Computed values

formula  space group  case  functional  remark  result
Nb2NiOsSn2  No. 122  -  DFT (r2SCAN)  -  mean Bader basin volume (Nb) 15.7 Å³; mean Bader basin volume (Ni) 16.3 Å³; mean Bader basin volume (Os) 23.7 Å³; mean Bader basin volume (Sn) 21.2 Å³
LaIrPdGe2  P4/nmm  -  DFT (r2SCAN)  -  mean Bader charge (La) 1.63 e; mean Bader charge (Ir) -1.28 e; mean Bader charge (Pd) -0.59 e; mean Bader charge (Ge) 0.12 e
Pd2ZrO6  P-31m  -  DFT (r2SCAN)  -  gap slope with pressure 11.5 meV/GPa; calculated gap slope with log volume -2.44 eV; calculated least direct gap slope with log volume -2.44 eV; hydrostatic bulk modulus 213 GPa
LaMg16Al12  No. 160  -  DFT (r2SCAN)  -  states at the Fermi level per eV per atom of its element (La 5d) 0.76; states at the Fermi level per eV per atom of its element (La 4f) 0.097; states at the Fermi level per eV per atom of its element (Al 3p) 0.27
MgAlSb  No. 156  -  r²SCAN+rVV10  -  magnetic moment 0.00 μB/atom
non-crystalline Al2O3  -  Br in an interstitial position, site-to-site average  DFT (r2SCAN)  the same calculation in HSE06 failed its lab check; a learned potential made the glass  transition level above valence band (+1/0) 1.22 eV; transition level above valence band (0/-1) 0.71 eV; transition level above valence band (+1/-1) 0.96 eV
ZrIn2  No. 141  neutral Zr monovacancy, Zr-rich limit  DFT (r2SCAN)  -  formation energy 1.51 eV
Cu2Sn3Cl8  C2/m  -  r²SCAN+rVV10  -  formation energy -0.96 eV/atom
LaMgPd  No. 62  -  DFT (r2SCAN)  -  elastic constant (C11) 82.9 GPa; elastic constant (C12) 59.4 GPa; elastic constant (C13) 42.0 GPa; elastic constant (C22) 79.0 GPa; elastic constant (C23) 60.7 GPa; elastic constant (C33) 82.0 GPa
monoclinic Ga2O3  -  vacancy-C pair (V_O–C_O)  PBE0  C_O–v_O(+6) may not be converged; the host may rearrange around C_O–v_O(+6)  binding energy (positive if they attract) (C_O(+4) + v_O(+2) → C_O–v_O(+6)) -1.96 eV
CeTi2O6  C2/c  holes  HSE06+SOC  -  highest power factor over relaxation time (300 K) 14 ×10¹⁰ W/(m K² s); highest power factor over relaxation time (600 K) 24 ×10¹⁰ W/(m K² s); highest power factor over relaxation time (900 K) 27 ×10¹⁰ W/(m K² s)
Cs2MgTiTe4  No. 121  -  DFT (r2SCAN)  -  static dielectric constant 8.2
RuSi  Pnma  -  PET-OMAD-S (machine-learned potential)  -  shear modulus (Hill average) 115.0 GPa; Young's modulus (Hill average) 295.4 GPa; Poisson's ratio (Hill average) 0.284; longitudinal speed of sound in a polycrystal 6.854 km/s; transverse speed of sound in a polycrystal 3.767 km/s; elastic Debye temperature 528.6 K
half-Heusler TiPtGe  F-43m  -  DFT (r2SCAN)  -  highest phonon frequency 303 cm-1; highest longitudinal phonon frequency at gamma 272 cm-1; mean phonon frequency 190 cm-1; Debye temperature of the mean phonon frequency 365 K; widest phonon gap 39 cm-1; zero point energy 35.4 meV/atom
Zn3O(SO4)2  No. 11  F atom occupying an O lattice site, 2e site at (0.13, 0.25, 0.01), most favorable growth conditions for the defect  r²SCAN with HSE06 band edges  -  formation energy with Fermi level at valence band top (charge +1) -1.91 eV; formation energy with Fermi level at valence band top (charge -1) 6.55 eV
Fe2As3  No. 167  -  DFT (r2SCAN)  -  field gradient Vzz (Fe) 1.35 ×10²¹ V/m²; field gradient's asymmetry (Fe) 0.00; field gradient Vzz (As) 16.4 ×10²¹ V/m²; field gradient's asymmetry (As) 0.41; quadrupole coupling size (As) 123 MHz; highest NQR line (As) 63.2 MHz
(NH4)3CuAl4(NH3)F16  No. 1  -  r²SCAN+rVV10  -  density 2.72 g/cm³; energy above competing phases 38 meV/atom; cohesive energy 4.31 eV/atom
BaAgScS3  No. 62  -  DFT (r2SCAN)  -  nearest neighbours (Ag–S) 2.50 Å; nearest neighbours (Sc–S) 2.55 Å; nearest neighbours (Ba–S) 3.13 Å
Fe3Pt12Zn  P4/mmm  -  DFT (r2SCAN)  -  calculated band gap with spin-orbit coupling 0.00 eV
Ca2Pd4Zn5  No. 69  -  DFT (r2SCAN)  -  bulk modulus 86 GPa
SrAuScTe3  No. 11  -  r²SCAN+rVV10  -  mean Bader basin volume (Sr) 19.9 Å³; mean Bader basin volume (Au) 23.7 Å³; mean Bader basin volume (Sc) 11.8 Å³; mean Bader basin volume (Te) 39.1 Å³
PbVO3  P4mm  -  r²SCAN+U  -  distance to the next valence band of its spin 0.76 eV
SrScHfPt2  No. 119  -  DFT (r2SCAN)  -  interband ε2 (0.5 eV) 68; interband ε2 (0.75 eV) 33; interband ε2 (1 eV) 18; interband ε2 (1.25 eV) 15; interband ε2 (1.5 eV) 16; interband ε2 (2 eV) 13
Mg4Rh3Ir  No. 166  -  revTPSS  -  density of states within about 0.2 eV of the Fermi level 0.683 states/eV per atom
NaFe(SeO4)2  No. 12  temp. 300 K  r²SCAN+U  -  median speed (heat carriers along the best direction) 2.5 km/s; median lifetime (heat carriers along the best direction) 2.3 ps
ScInSe2  No. 160  -  hybrid DFT (HSE06)  -  electronic permittivity 10.2; refractive index 3.20; birefringence 0.263; reflectance below the gap 0.274; electronic polarisability 18.1 Å³ per formula unit
CsNaTlAs  Imm2  -  r²SCAN+rVV10  -  formation energy -0.38 eV/atom
ordered Cs0.5K0.5SbO2  No. 5  -  DFT (r2SCAN)  -  mean Bader basin volume (Cs) 35.9 Å³; mean Bader basin volume (K) 22.9 Å³; mean Bader basin volume (Sb) 26.3 Å³; mean Bader basin volume (O) 17.3 Å³
MoRu3  P63/mmc  on the lattice of MoCo3  DFT (r2SCAN)  -  mean distance to the nearest neighbour 2.519 Å; mean distance from the Ru site to its 12 nearest neighbours 2.522 Å
Ga(010)/1L SnS2 contact  -  -  r²SCAN+rVV10 with HSE06 band edges  the sheet didn't stay whole; this method failed a lab check: a barrier's change between two contacts, against spectra  electron barrier 1.164 eV; hole barrier 1.30 eV
AgGeIO6  No. 163  -  DFT (r2SCAN)  -  field gradient Vzz (I) 3.70 ×10²¹ V/m²; field gradient's asymmetry (I) 0.00; quadrupole coupling size (I) 61.5 MHz; highest NQR line (I) 18.5 MHz; field gradient Vzz (O) 13.4 ×10²¹ V/m²; field gradient's asymmetry (O) 0.78
Al3GaSb2Bi2  Fmm2  -3% uniaxial strain along [010]  DFT (r2SCAN)  -  lowest optical phonon at the zone centre (negative if imaginary) 52.82 cm⁻¹